DFT-r2SCAN run on Tb₃Si₂S₈I [C2/c], at 300 K finished: upper cut-off frequency enclosing 50% of the integrated spectral thermal conductivity κ(ω) for 100 nm grains = 38 1/cm, upper cut-off frequency enclosing 90% of the integrated spectral thermal conductivity κ(ω) for 100 nm grains = 199 1/cm
DFT-r2SCAN run on Ca₂BiNbO₆ [Cmc2₁], at 300 K finished: upper cut-off frequency enclosing 50% of the integrated spectral thermal conductivity κ(ω) for 100 nm grains = 47 1/cm, upper cut-off frequency enclosing 90% of the integrated spectral thermal conductivity κ(ω) for 100 nm grains = 386 1/cm
DFT-r2SCAN run on SrSbO2Cl [Cmcm], at 300 K finished: upper cut-off frequency enclosing 50% of the integrated spectral thermal conductivity κ(ω) for 100 nm grains = 77 1/cm, upper cut-off frequency enclosing 90% of the integrated spectral thermal conductivity κ(ω) for 100 nm grains = 391 1/cm
r2SCAN+rVV10 run on TeO₃ [C2/m], at 600 K finished: upper cut-off frequency enclosing 50% of the integrated spectral thermal conductivity κ(ω) for 100 nm grains = 91 1/cm, upper cut-off frequency enclosing 90% of the integrated spectral thermal conductivity κ(ω) for 100 nm grains = 279 1/cm
DFT-r2SCAN run on MoN₂ [P6₃/mmc], at 600 K finished: upper cut-off frequency enclosing 50% of the integrated spectral thermal conductivity κ(ω) for 100 nm grains = 210 1/cm, upper cut-off frequency enclosing 90% of the integrated spectral thermal conductivity κ(ω) for 100 nm grains = 313 1/cm
r2SCAN+rVV10 run on In₂AlAs₃ [I4̄m2], at 600 K finished: upper cut-off frequency enclosing 50% of the integrated spectral thermal conductivity κ(ω) for 100 nm grains = 55 1/cm, upper cut-off frequency enclosing 90% of the integrated spectral thermal conductivity κ(ω) for 100 nm grains = 131 1/cm
DFT-r2SCAN run on La₂MnTiS₆ [P2₁/c], at 300 K finished: upper cut-off frequency enclosing 50% of the integrated spectral thermal conductivity κ(ω) for 100 nm grains = 50 1/cm, upper cut-off frequency enclosing 90% of the integrated spectral thermal conductivity κ(ω) for 100 nm grains = 174 1/cm
r2SCAN+U run on CoAuO₂ [R3̄m], at 600 K finished: upper cut-off frequency enclosing 50% of the integrated spectral thermal conductivity κ(ω) for 100 nm grains = 191 1/cm, upper cut-off frequency enclosing 90% of the integrated spectral thermal conductivity κ(ω) for 100 nm grains = 339 1/cm
DFT-r2SCAN run on Y₃Cu₃Sb₄ [I4̄3d], at 600 K finished: upper cut-off frequency enclosing 50% of the integrated spectral thermal conductivity κ(ω) for 100 nm grains = 54 1/cm, upper cut-off frequency enclosing 90% of the integrated spectral thermal conductivity κ(ω) for 100 nm grains = 138 1/cm
DFT-r2SCAN run on SrSO₄ [P2₁/c], at 600 K finished: upper cut-off frequency enclosing 50% of the integrated spectral thermal conductivity κ(ω) for 100 nm grains = 58 1/cm
r2SCAN+rVV10 run on AcHICl [R3m], at 600 K finished: upper cut-off frequency enclosing 50% of the integrated spectral thermal conductivity κ(ω) for 100 nm grains = 45 1/cm, upper cut-off frequency enclosing 90% of the integrated spectral thermal conductivity κ(ω) for 100 nm grains = 90 1/cm
r2SCAN+U run on NiFeTeO₆ [P4₂nm], at 600 K finished: upper cut-off frequency enclosing 50% of the integrated spectral thermal conductivity κ(ω) for 100 nm grains = 108 1/cm, upper cut-off frequency enclosing 90% of the integrated spectral thermal conductivity κ(ω) for 100 nm grains = 258 1/cm
DFT-r2SCAN run on MgB₂C₂ [Cmce], at 600 K finished: upper cut-off frequency enclosing 50% of the integrated spectral thermal conductivity κ(ω) for 100 nm grains = 558 1/cm, upper cut-off frequency enclosing 90% of the integrated spectral thermal conductivity κ(ω) for 100 nm grains = 920 1/cm
r2SCAN+rVV10 run on ordered Sr₀.₈Ca₀.₂S [I4/mmm], at 600 K finished: upper cut-off frequency enclosing 50% of the integrated spectral thermal conductivity κ(ω) for 100 nm grains = 81 1/cm, upper cut-off frequency enclosing 90% of the integrated spectral thermal conductivity κ(ω) for 100 nm grains = 141 1/cm
DFT-r2SCAN run on BaTiOF4 [Pbcm], at 300 K finished: upper cut-off frequency enclosing 50% of the integrated spectral thermal conductivity κ(ω) for 100 nm grains = 66 1/cm, upper cut-off frequency enclosing 90% of the integrated spectral thermal conductivity κ(ω) for 100 nm grains = 586 1/cm
DFT-r2SCAN run on ZnTeO₄ [P2/c], at 300 K finished: upper cut-off frequency enclosing 50% of the integrated spectral thermal conductivity κ(ω) for 100 nm grains = 90 1/cm, upper cut-off frequency enclosing 90% of the integrated spectral thermal conductivity κ(ω) for 100 nm grains = 362 1/cm
DFT-r2SCAN run on Aurivillius-phase Bi₂W₂O₉ [Pbcn], at 600 K finished: upper cut-off frequency enclosing 50% of the integrated spectral thermal conductivity κ(ω) for 100 nm grains = 104 1/cm, upper cut-off frequency enclosing 90% of the integrated spectral thermal conductivity κ(ω) for 100 nm grains = 744 1/cm
r2SCAN+U run on VO₂ [I4/m], at 600 K finished: upper cut-off frequency enclosing 50% of the integrated spectral thermal conductivity κ(ω) for 100 nm grains = 101 1/cm, upper cut-off frequency enclosing 90% of the integrated spectral thermal conductivity κ(ω) for 100 nm grains = 284 1/cm
DFT-r2SCAN run on CuMnVS4 [Imma], at 300 K finished: upper cut-off frequency enclosing 50% of the integrated spectral thermal conductivity κ(ω) for 100 nm grains = 65 1/cm, upper cut-off frequency enclosing 90% of the integrated spectral thermal conductivity κ(ω) for 100 nm grains = 166 1/cm
DFT-r2SCAN run on K₂Be(C₂O₄)₂ [Pnma], at 300 K finished: upper cut-off frequency enclosing 50% of the integrated spectral thermal conductivity κ(ω) for 100 nm grains = 48 1/cm, upper cut-off frequency enclosing 90% of the integrated spectral thermal conductivity κ(ω) for 100 nm grains = 97 1/cm
DFT-r2SCAN run on Ca₃LaRhO₆ [R3̄c], at 300 K finished: upper cut-off frequency enclosing 50% of the integrated spectral thermal conductivity κ(ω) for 100 nm grains = 80 1/cm, upper cut-off frequency enclosing 90% of the integrated spectral thermal conductivity κ(ω) for 100 nm grains = 307 1/cm
DFT-r2SCAN run on SrAlRuO₆ [P312], at 300 K finished: upper cut-off frequency enclosing 50% of the integrated spectral thermal conductivity κ(ω) for 100 nm grains = 67 1/cm, upper cut-off frequency enclosing 90% of the integrated spectral thermal conductivity κ(ω) for 100 nm grains = 233 1/cm
DFT-r2SCAN run on MgHfN₂ [I4₁/amd], at 600 K finished: upper cut-off frequency enclosing 50% of the integrated spectral thermal conductivity κ(ω) for 100 nm grains = 99 1/cm, upper cut-off frequency enclosing 90% of the integrated spectral thermal conductivity κ(ω) for 100 nm grains = 447 1/cm
DFT-r2SCAN run on CuMnHfS₄ [Imma], at 600 K finished: upper cut-off frequency enclosing 50% of the integrated spectral thermal conductivity κ(ω) for 100 nm grains = 44 1/cm, upper cut-off frequency enclosing 90% of the integrated spectral thermal conductivity κ(ω) for 100 nm grains = 154 1/cm
DFT-r2SCAN run on ordered BeTe₀.₅S₀.₅ [I4̄2d], at 600 K finished: upper cut-off frequency enclosing 50% of the integrated spectral thermal conductivity κ(ω) for 100 nm grains = 83 1/cm, upper cut-off frequency enclosing 90% of the integrated spectral thermal conductivity κ(ω) for 100 nm grains = 211 1/cm
r2SCAN+rVV10 run on ThNI [P4/nmm], at 300 K finished: upper cut-off frequency enclosing 50% of the integrated spectral thermal conductivity κ(ω) for 100 nm grains = 73 1/cm, upper cut-off frequency enclosing 90% of the integrated spectral thermal conductivity κ(ω) for 100 nm grains = 421 1/cm
r2SCAN+rVV10 run on B2S2O9 [C2], at 300 K finished: upper cut-off frequency enclosing 50% of the integrated spectral thermal conductivity κ(ω) for 100 nm grains = 136 1/cm, upper cut-off frequency enclosing 90% of the integrated spectral thermal conductivity κ(ω) for 100 nm grains = 407 1/cm
DFT-r2SCAN run on LaYO₂(O₂) [Cm], at 300 K finished: upper cut-off frequency enclosing 50% of the integrated spectral thermal conductivity κ(ω) for 100 nm grains = 97 1/cm, upper cut-off frequency enclosing 90% of the integrated spectral thermal conductivity κ(ω) for 100 nm grains = 206 1/cm
DFT-r2SCAN run on Mg₂Cr₃VS₈ [R3̄m], at 300 K finished: upper cut-off frequency enclosing 50% of the integrated spectral thermal conductivity κ(ω) for 100 nm grains = 77 1/cm, upper cut-off frequency enclosing 90% of the integrated spectral thermal conductivity κ(ω) for 100 nm grains = 229 1/cm
r2SCAN+rVV10 run on TiP2S8 [P-4n2], at 600 K finished: upper cut-off frequency enclosing 50% of the integrated spectral thermal conductivity κ(ω) for 100 nm grains = 40 1/cm, upper cut-off frequency enclosing 90% of the integrated spectral thermal conductivity κ(ω) for 100 nm grains = 90 1/cm
r2SCAN+U run on ZnCoF₄ [P2₁/c], at 300 K finished: upper cut-off frequency enclosing 50% of the integrated spectral thermal conductivity κ(ω) for 100 nm grains = 94 1/cm, upper cut-off frequency enclosing 90% of the integrated spectral thermal conductivity κ(ω) for 100 nm grains = 224 1/cm
r2SCAN+rVV10 run on ordered CdTe₀.₂Se₀.₈ [P3m1], at 300 K finished: upper cut-off frequency enclosing 50% of the integrated spectral thermal conductivity κ(ω) for 100 nm grains = 37 1/cm, upper cut-off frequency enclosing 90% of the integrated spectral thermal conductivity κ(ω) for 100 nm grains = 98 1/cm